DFT-HSE06 run on wurtzite gallium(III) nitride, (Si_Ga + Sn_Ga) complex (remark: shallow levels aren't counted) finished: lowest-energy charge state throughout the bandgap = 2 e
DFT-HSE06 run on diamond-cubic Ge [Fd-3m], B on Ge's site next to interstitial H (remark: shallow levels aren't counted) finished: lowest-energy charge state throughout the bandgap = 0 e
DFT-HSE06 run on bixbyite In2O3 [Ia-3], F on O's site next to Si on In's site (remark: shallow levels aren't counted) finished: lowest-energy charge state throughout the bandgap = 2 e
DFT-HSE06 run on α-SnO [P4/nmm], vacancy of Sn next to interstitial H (remark: shallow levels aren't counted) finished: lowest-energy charge state throughout the bandgap = -1 e
DFT-HSE06 run on zinc-blende Si0.5Ge0.5, Sb_Si defect, compositionally ordered alloy (remark: shallow levels aren't counted) finished: lowest-energy charge state throughout the bandgap = 1 e
DFT-HSE06 run on C (carbon) [Fd-3m, cubic], Ge_C defect (remark: shallow levels aren't counted) finished: lowest-energy charge state throughout the bandgap = 0 e
DFT-HSE06 run on BN (boron nitride) [F-43m, cubic], (Mg_B + O_N) complex (remark: shallow levels aren't counted) finished: lowest-energy charge state throughout the bandgap = 0 e
DFT-HSE06 run on zinc-blende InP [F-43m], Zn on In's site next to interstitial H (remark: shallow levels aren't counted) finished: lowest-energy charge state throughout the bandgap = 0 e